First-principles data

- SnGeBi2S5 (R3m): rVV10 K0 36 GPa